r²SCAN run on Na2CaCdF6 in P21/c finished: a-axis hole mass mh,a = 3.9 mₑ, effective mass of holes in the b direction = 4.0 mₑ
r²SCAN run on CuBS2 in I-42d finished: hole eff. mass (ab plane) = 1.0 mₑ, m*h,∥c = 0.91 mₑ
r²SCAN run on KSr₂Ta₃O₁₀ in P4/mmm, #123 finished: hole eff. mass (ab plane) = 2.4 mₑ, m*h,∥c = 21 mₑ
r²SCAN run on Na2MgGaF7 in Imma finished: a-axis hole mass mh,a = 2.7 mₑ, effective mass of holes in the b direction = 8.3 mₑ
r2SCAN+rVV10 run on K₂TlUSe₄ in P2/m, #10 finished: effective mass of holes at 7° to the ab-plane normal = 0.64 mₑ, effective mass of holes in the b direction = 1.5 mₑ, m* of holes at 7° from the a-axis = 4.5 mₑ
r2SCAN+U+rVV10 run on Cs2MoBr4Cl2 in C2/m finished: effective mass of holes along c* = 1.8 mₑ, a-axis hole mass mh,a = 5.8 mₑ, effective mass of holes in the b direction = 16 mₑ
r2SCAN+U run on Mn3Ti3Sn2O16 in Cm finished: effective mass of holes in the b direction = 2.0 mₑ
r²SCAN run on alpha-Ga₄GeO₈ in C2/m, #12 finished: effective mass of holes at 10° to the ab-plane normal = 3.4 mₑ, effective mass of holes in the b direction = 4.4 mₑ, m* of holes at 10° from the a-axis = 23 mₑ
r2SCAN+U run on MgTi₄O₈ in P1, #1 finished: effective mass of holes in the b direction = 1.7 mₑ, effective hole mass 14° away from the [10−1] direction = 18 mₑ
r²SCAN run on Li₂USnSe₄ in P2/m, #10 finished: effective mass of holes along c* = 0.44 mₑ, effective mass of holes in the b direction = 0.80 mₑ, a-axis hole mass mh,a = 2.7 mₑ
r²SCAN run on NaHg₂AcF₈ in P2/m, #10 finished: effective mass of holes in the b direction = 8.1 mₑ, effective hole mass 6° away from the [101] direction = 13 mₑ, m* of holes at 27° from the a-axis = 18 mₑ
r2SCAN+rVV10 run on C14H30CuN8O2S2 in P-1 finished: effective mass of holes at 4° to the b-axis = 2.0 mₑ, effective hole mass 16° away from the [10−1] direction = 18 mₑ, effective hole mass 24° away from the [111] direction = 36 mₑ
r²SCAN run on RbIrF5 in C2/c finished: m*h,∥c = 1.8 mₑ, mh* (⊥ bc plane) = 29 mₑ
r2SCAN+rVV10 run on Rb2PdI2Br2 in Pmm2 finished: a-axis hole mass mh,a = 1.3 mₑ, effective mass of holes in the b direction = 3.0 mₑ, m*h,∥c = 4.1 mₑ
r2SCAN+rVV10 run on zero-dimensional perovskite Cs₄SnBr₆ finished: hole eff. mass (ab plane) = 5.6 mₑ, m*h,∥c = 8.7 mₑ
r2SCAN+rVV10 run on C₈H₁₂CoN₂O₄S in Pmc2₁, #26 finished: m*h,∥c = 3.9 mₑ, effective mass of holes in the b direction = 13 mₑ
r²SCAN run on Cd(BF₄)₂ in C2/c, #15 finished: effective hole mass 14° away from the [10−1] direction = 8.8 mₑ, effective mass of holes in the b direction = 48 mₑ
r2SCAN+rVV10 run on Rb₂Ga₂Se₃ in C2/m, #12 finished: effective mass of holes along c* = 0.31 mₑ, effective mass of holes in the b direction = 2.0 mₑ, a-axis hole mass mh,a = 2.1 mₑ
r2SCAN+rVV10 run on Rb₃HgCl₅ in I4/mcm, #140 finished: hole eff. mass (ab plane) = 9.4 mₑ, m*h,∥c = 26 mₑ
r²SCAN run on RbNaCeO₃ in P2₁/m, #11 finished: hole effective mass at 23° from the normal to the bc plane = 1.8 mₑ, effective mass of holes in the b direction = 8.1 mₑ, effective hole mass 9° away from the [10−1] direction = 14 mₑ
r2SCAN+rVV10 run on KPbScBr₆ in P-31c, #163 finished: hole eff. mass (ab plane) = 4.1 mₑ, m*h,∥c = 6.8 mₑ
r2SCAN+rVV10 run on Na₃AuTe₂ in R-3c, #167 finished: hole eff. mass (ab plane) = 1.2 mₑ, m*h,∥c = 0.68 mₑ
r2SCAN+rVV10 run on double perovskite Cs₂AgAuCl₆ in I4/mmm, #139 finished: hole eff. mass (ab plane) = 0.50 mₑ, m*h,∥c = 0.46 mₑ
r²SCAN run on manganese carbodiimide in R-3m, #166 finished: hole eff. mass (ab plane) = 1.4 mₑ, m*h,∥c = 0.47 mₑ